DFT results

According to DFT (PBEsol), tetragonal LiAlTiSe$_{4}$ (I$\bar{4}$, tetragonal) has an imaginary part of the refractive index at 193 nm of 1.472.